Computed values

monoclinic Sr5YO6 in C2/m | r²SCAN | r2SCAN square-wire resistivity ρ (w = 8 nm, T = 300 K, any SOC correction included): 66.6 μΩ·cm | τ_Drude(300 K): 16.6 fs | Ziman resistivity ρ_e-ph at T = 77 K (r²SCAN plus SOC correction, if any): 2.49 μΩ·cm | plasma energy ħω_p (r2SCAN): 3.02 eV | (1/ρ)(dρ/dT) of the phonon-limited resistivity at 300 K in r2SCAN with any SOC correction: 0.420 % per K | ρ_max/ρ_min over directions (r2SCAN, SOC-corrected where applicable): 1.41